Calculations on AuTa [P4/mmm] with WC yield a unit cell volume (Z = 1) of 34.08 Å³.
With DFT (r2SCAN), we obtain for Pb2TeS [Pmmm] a conventional cell volume of 369.3 Å³ and a number of formula units Z of 3.
Calculations on Ag2Ca [Imma] with BEEF-vdW yield a volume of the unit cell (Z = 4) of 296.5 Å³.
Calculations on tantalum pentoxide [Pmmn] with DFT-PBEsol yield a volume of the conventional unit cell (14 atoms) of 191.4 Å³.
Calculations on Al2Cu2Se3S [C2] with hybrid DFT (HSE06) yield a unit cell volume of 337.1 Å³, a number of atoms in the cell of 16 and a volume per atom of 21.07 Å³.
Calculations on BiYbSb [Amm2] with PET-OMat-S (machine-learned potential) yield a volume of the unit cell (Z = 4) of 337.3 Å³.
Calculations on V2Sb2Fe2O9 [P21/c] with PBE+U yield a unit cell volume (Z = 2) of 419.4 Å³.
Calculations on GaScRbF7 [Imma] with DFT (r2SCAN) yield a cell volume of 536.7 Å³ and a number of atoms in the cell of 40.
Calculations on Rh5Ti [Cmmm] with DFT (r2SCAN) yield a volume of the conventional unit cell of 167.5 Å³ and a number of atoms in the cell of 12.
With DFT (r2SCAN), we obtain for Zn4LaCa [Immm] a unit cell volume of 267.6 Å³ and a number of formula units Z of 2.
Calculations on Ba2CN2Br2 [C2/m] with DFT-PBEsol yield a conventional cell volume (14 atoms) of 360.6 Å³ and a volume per atom of 25.76 Å³.
With DFT (r2SCAN), we obtain for Ti2SiN4 [R-3] a volume of the conventional unit cell (hexagonal axes) of 1581 Å³, a number of atoms in the cell of 126 and a volume per atom of 12.55 Å³.
With Stillinger-Weber (force field), we obtain for Hg2Zn2SeTe2S [P1] a cell volume V of 436.2 Å³, a number of atoms in the cell of 16 and a volume per atom of 27.26 Å³.
Calculations on Mg2CdZnSe4 [Pm] with MACE-MPA-0 (machine-learned potential) yield a cell volume (8 atoms) of 216.6 Å³.
Calculations on NH4Ga4F12 [P3m1] with DFT (r2SCAN) yield a unit cell volume (Z = 3) of 704.3 Å³.
Calculations on β-Bi2Rh with r²SCAN+rVV10 yield a unit cell volume (Z = 4) of 305.0 Å³.
Calculations on AlGaIn2N4 [Cm] with DFT-PBE yield a cell volume (16 atoms) of 215.8 Å³.
Calculations on Sn2FeZr4Hf2 [Amm2] with DFT (r2SCAN) yield a volume of the conventional unit cell of 380.2 Å³ and a number of atoms in the cell of 18.
With DFT-PBEsol, we obtain for AlPb2TaO6 [Fm-3m] a conventional cell volume (Z = 4) of 479.6 Å³ and a volume per atom of 11.99 Å³.
Calculations on PbLaSbO6 [P312] with PET-MAD-S 1.6 (machine-learned potential) yield a unit-cell volume of 134.4 Å³, a number of atoms in the cell of 9 and a volume per atom of 14.93 Å³.
Calculations on CuSr2F8 [P-1] with DFT (r2SCAN) yield a volume of the conventional unit cell (11 atoms) of 150.4 Å³.
Calculations on Cs2RbSr2Br7 [I4/mmm] with r²SCAN+rVV10 yield a unit-cell volume of 1018 Å³, a number of atoms in the cell of 24 and a volume per atom of 42.43 Å³.
Calculations on Heusler GaTiRu2 [Fm-3m] with DFT (r2SCAN) yield a unit-cell volume of 222.6 Å³, a number of atoms in the cell of 16 and a volume per atom of 13.91 Å³.
Calculations on SOBr2 [Pca21] with r²SCAN+D4 yield a unit cell volume (16 atoms) of 437.3 Å³ and a volume per atom of 27.33 Å³.